* Y2ScSb3 (C2/m): r2SCAN+rVV10 electrons per atom (filled shells, Y 4d) 2.0, electrons per atom (filled shells, Sc 3d) 1.7, band centre from the Fermi level (filled shells, Sc 3d) -2.07 eV, electrons per atom (filled shells, Sb 5s) 1.5, band centre from the Fermi level (filled shells, Sb 5s) -9.19 eV, electrons per atom (filled shells, Sb 5p) 3.9
* KPtTeO6 (P312): DFT (r2SCAN) electrons per atom (filled shells, K 3p) 6.0, band centre from the Fermi level (filled shells, K 3p) -11.22 eV, electrons per atom (filled shells, Pt 5d) 7.3, band centre from the Fermi level (filled shells, Pt 5d) -4.38 eV, electrons per atom (filled shells, Te 5s) 0.8, band centre from the Fermi level (filled shells, Te 5s) -9.78 eV
* Y2NiPt3Si4 (P-4m2): DFT (r2SCAN) electrons per atom (filled shells, Y 4d) 2.2, band centre from the Fermi level (filled shells, Y 4d) -2.91 eV, electrons per atom (filled shells, Ni 3d) 8.9, band centre from the Fermi level (filled shells, Ni 3d) -2.05 eV, electrons per atom (filled shells, Pt 5d) 8.9, band centre from the Fermi level (filled shells, Pt 5d) -4.76 eV
* C10H8I2N2O2Pb (C2/c): r2SCAN+rVV10 electrons per atom (filled shells, N 2p) 2.2, band centre from the valence band top (filled shells, N 2p) -6.95 eV, electrons per atom (filled shells, H 1s) 0.6, band centre from the valence band top (filled shells, H 1s) -6.22 eV, electrons per atom (filled shells, Pb 6s) 1.9, band centre from the valence band top (filled shells, Pb 6s) -6.28 eV
* Rb2SrNpTe4 (P2/m): r2SCAN+rVV10 electrons per atom (filled shells, Rb 4p) 6.0, band centre from the valence band top (filled shells, Rb 4p) -11.01 eV, electrons per atom (filled shells, Np 6d) 2.3, electrons per atom (filled shells, Np 5f) 4.0, band centre from the valence band top (filled shells, Np 5f) -1.13 eV, electrons per atom (filled shells, Te 5s) 1.8
* C9H16O5Si2 (C2/c): r2SCAN+rVV10 electrons per atom (filled shells, O 2p) 4.9, band centre from the valence band top (filled shells, O 2p) -3.02 eV
* CaPd2Ge2 (I4/mmm): DFT (r2SCAN) electrons per atom (filled shells, Pd 4d) 9.3, band centre from the Fermi level (filled shells, Pd 4d) -3.58 eV, electrons per atom (filled shells, Ge 4s) 1.5, band centre from the Fermi level (filled shells, Ge 4s) -9.01 eV, electrons per atom (filled shells, Ge 4p) 3.1, band centre from the Fermi level (filled shells, Ge 4p) -3.33 eV
* La2Cu(SeO3)4 (P2_1/c): r2SCAN+U electrons per atom (filled shells, La 5d) 1.1, band centre from the valence band top (filled shells, La 5d) -3.17 eV, electrons per atom (filled shells, La 4f) 0.2, band centre from the valence band top (filled shells, La 4f) -2.12 eV, electrons per atom (filled shells, Cu 3d) 9.2, band centre from the valence band top (filled shells, Cu 3d) -3.31 eV
* C4H10N4S2 (P21/c): r2SCAN+rVV10 electrons per atom (filled shells, S 3p) 4.3, band centre from the valence band top (filled shells, S 3p) -1.64 eV
* LaIrGe2 (Immm): DFT (r2SCAN) electrons per atom (filled shells, Ge 4s) 1.4, band centre from the Fermi level (filled shells, Ge 4s) -8.63 eV, electrons per atom (filled shells, Ge 4p) 2.7, band centre from the Fermi level (filled shells, Ge 4p) -3.04 eV
* Ti2MnNi2Al5 (P4/mbm): DFT (r2SCAN) electrons per atom (filled shells, Ti 3d) 2.9, band centre from the Fermi level (filled shells, Ti 3d) -1.93 eV, electrons per atom (filled shells, Mn 3d) 5.7, band centre from the Fermi level (filled shells, Mn 3d) -2.82 eV, electrons per atom (filled shells, Ni 3d) 8.9, band centre from the Fermi level (filled shells, Ni 3d) -2.76 eV
* Y3Pd3Ag2 (P6_3/mcm): DFT (r2SCAN) electrons per atom (filled shells, Y 4d) 1.9, band centre from the Fermi level (filled shells, Y 4d) -2.20 eV, electrons per atom (filled shells, Pd 4d) 9.3, band centre from the Fermi level (filled shells, Pd 4d) -3.27 eV, electrons per atom (filled shells, Ag 4d) 9.8, band centre from the Fermi level (filled shells, Ag 4d) -4.81 eV
* AuGeTe (Pmn2_1): r2SCAN+rVV10 electrons per atom (filled shells, Au 5d) 9.5, band centre from the Fermi level (filled shells, Au 5d) -5.02 eV, electrons per atom (filled shells, Ge 4s) 1.7, band centre from the Fermi level (filled shells, Ge 4s) -8.12 eV, electrons per atom (filled shells, Ge 4p) 2.5, band centre from the Fermi level (filled shells, Ge 4p) -3.77 eV
* Cs3B3O4(OH)4·2H2O (Cmc2_1): DFT (r2SCAN) electrons per atom (filled shells, Cs 5p) 5.9, band centre from the valence band top (filled shells, Cs 5p) -6.59 eV, electrons per atom (filled shells, H 1s) 0.4, band centre from the valence band top (filled shells, H 1s) -6.70 eV, electrons per atom (filled shells, B 2p) 1.1, band centre from the valence band top (filled shells, B 2p) -5.03 eV
* MnPdIrO6 (P-31c): r2SCAN+U electrons per atom (filled shells, Mn 3d) 5.0, band centre from the Fermi level (filled shells, Mn 3d) -3.31 eV, electrons per atom (filled shells, Pd 4d) 7.9, band centre from the Fermi level (filled shells, Pd 4d) -4.37 eV, electrons per atom (filled shells, Ir 5d) 6.2, band centre from the Fermi level (filled shells, Ir 5d) -4.75 eV
* FeNiB (Pnma): DFT (r2SCAN) electrons per atom (filled shells, Fe 3d) 6.6, band centre from the Fermi level (filled shells, Fe 3d) -3.27 eV, electrons per atom (filled shells, Ni 3d) 8.7, band centre from the Fermi level (filled shells, Ni 3d) -3.01 eV, electrons per atom (filled shells, B 2p) 2.9, band centre from the Fermi level (filled shells, B 2p) -4.70 eV
* murashkoite (iron monophosphide): DFT (r2SCAN) electrons per atom (filled shells, Fe 3d) 7.0, band centre from the Fermi level (filled shells, Fe 3d) -2.27 eV, electrons per atom (filled shells, P 3p) 3.5, band centre from the Fermi level (filled shells, P 3p) -5.05 eV
* delafossite AgRhO2 (R-3m): DFT (r2SCAN) electrons per atom (filled shells, Ag 4d) 9.7, band centre from the valence band top (filled shells, Ag 4d) -3.86 eV, electrons per atom (filled shells, Rh 4d) 7.3, band centre from the valence band top (filled shells, Rh 4d) -2.32 eV, electrons per atom (filled shells, O 2p) 4.9, band centre from the valence band top (filled shells, O 2p) -4.93 eV
* Na2ZnSnO4 (P2/m): DFT (r2SCAN) electrons per atom (filled shells, Zn 3d) 10, band centre from the valence band top (filled shells, Zn 3d) -4.42 eV, electrons per atom (filled shells, Sn 5s) 0.7, band centre from the valence band top (filled shells, Sn 5s) -6.62 eV, electrons per atom (filled shells, Sn 5p) 0.9, band centre from the valence band top (filled shells, Sn 5p) -4.16 eV
* BaAu3In2 (Cmcm): DFT (r2SCAN) electrons per atom (filled shells, Ba 5p) 6.0, band centre from the Fermi level (filled shells, Ba 5p) -14.13 eV, electrons per atom (filled shells, Au 5d) 9.7, band centre from the Fermi level (filled shells, Au 5d) -4.67 eV, electrons per atom (filled shells, In 5s) 1.3, band centre from the Fermi level (filled shells, In 5s) -5.83 eV
* Mg2TaVO6 (P21/m): r2SCAN+U electrons per atom (filled shells, Ta 5d) 2.4, band centre from the valence band top (filled shells, Ta 5d) -5.92 eV, electrons per atom (filled shells, V 3d) 3.1, band centre from the valence band top (filled shells, V 3d) -2.23 eV, electrons per atom (filled shells, O 2p) 5.1, band centre from the valence band top (filled shells, O 2p) -4.25 eV
* Li4Fe3Cr3Sn2O16 (P1): r2SCAN+U electrons per atom (filled shells, Fe 3d) 5.6, band centre from the valence band top (filled shells, Fe 3d) -6.01 eV, electrons per atom (filled shells, Cr 3d) 4.0, band centre from the valence band top (filled shells, Cr 3d) -2.67 eV, electrons per atom (filled shells, Sn 5s) 0.6, band centre from the valence band top (filled shells, Sn 5s) -6.80 eV
* SrPd4Cu2Ga (R-3m): DFT (r2SCAN) electrons per atom (filled shells, Ga 4p) 2.1, band centre from the Fermi level (filled shells, Ga 4p) -4.22 eV
* Cm2AuP2O (C2/m): DFT (r2SCAN) electrons per atom (filled shells, Cm 6d) 1.8, band centre from the Fermi level (filled shells, Cm 6d) -4.32 eV, electrons per atom (filled shells, Cm 5f) 7.1, band centre from the Fermi level (filled shells, Cm 5f) -3.69 eV, electrons per atom (filled shells, Au 5d) 9.5, band centre from the Fermi level (filled shells, Au 5d) -5.80 eV
* Ba3Sr3AgIn2 (P-62m): DFT (r2SCAN) electrons per atom (filled shells, In 5p) 3.3, band centre from the Fermi level (filled shells, In 5p) -0.86 eV
* Fr3AuI6 (Immm): r2SCAN+rVV10 electrons per atom (filled shells, Au 5d) 9.4, band centre from the valence band top (filled shells, Au 5d) -4.25 eV, electrons per atom (filled shells, I 5p) 5.4, band centre from the valence band top (filled shells, I 5p) -1.17 eV
* Ti3NiIr2InAl2 (Amm2): DFT (r2SCAN) electrons per atom (filled shells, In 5s) 1.1, band centre from the Fermi level (filled shells, In 5s) -6.61 eV, electrons per atom (filled shells, In 5p) 2.5, band centre from the Fermi level (filled shells, In 5p) -3.44 eV, electrons per atom (filled shells, Al 3p) 2.4, band centre from the Fermi level (filled shells, Al 3p) -3.47 eV
* C22H18Cr2HgO10 (P-1): r2SCAN+rVV10 electrons per atom (filled shells, C 2p) 2.6, band centre from the valence band top (filled shells, C 2p) -5.32 eV, electrons per atom (filled shells, O 2p) 4.5, band centre from the valence band top (filled shells, O 2p) -5.26 eV
* Ni8Pt2Sb (C2/m): DFT (r2SCAN) electrons per atom (filled shells, Sb 5p) 3.6, band centre from the Fermi level (filled shells, Sb 5p) -5.41 eV
* Y2RhPtSi4 (Amm2): DFT (r2SCAN) electrons per atom (filled shells, Si 3p) 2.9, band centre from the Fermi level (filled shells, Si 3p) -3.85 eV
* La12Rh6Sn (Im-3): DFT (r2SCAN) electrons per atom (filled shells, Sn 5s) 1.5, band centre from the Fermi level (filled shells, Sn 5s) -6.95 eV, electrons per atom (filled shells, Sn 5p) 3.1, band centre from the Fermi level (filled shells, Sn 5p) -1.56 eV
* C7H12Cl3NO4 (P-1): r2SCAN+rVV10 electrons per atom (filled shells, N 2p) 3.9, band centre from the valence band top (filled shells, N 2p) -6.61 eV, electrons per atom (filled shells, Cl 3p) 5.0, band centre from the valence band top (filled shells, Cl 3p) -2.35 eV